Calculated properties

Crystal & Symmetry & Method & Result \\
\hline
Zr2TiN & Immm & PET-MAD-S 1.6 (machine-learned potential) & cell volume 136.6 Å³; number of formula units Z 2; volume per atom 17.07 Å³ \\
ScSrO3 & Pm-3m & HSE06 & cell volume (5 atoms) 68.93 Å³; volume per atom 13.79 Å³ \\
Li2MgPb & P63/mmc & MACE-MPA-0 (machine-learned potential) & cell volume 181.8 Å³; number of atoms in the cell 8; volume per atom 22.72 Å³ \\
Ge2MoS7 & P2 & r2SCAN+rVV10 & cell volume 1398 Å³; number of formula units Z 6 \\
Bi3Na & Pm-3m & WC & cell volume 120.2 Å³; number of formula units Z 1 \\
LuLaB12 & Fm-3m & PET-OMAD-S (machine-learned potential) & cell volume (56 atoms) 552.4 Å³; volume per atom 9.864 Å³ \\
TlCs2F6 & Fm-3m & r²SCAN & cell volume (36 atoms) 773.3 Å³ \\
barium zincate & Cmcm & vdW-DF3-opt1 & cell volume (16 atoms) 246.0 Å³; volume per atom 15.38 Å³ \\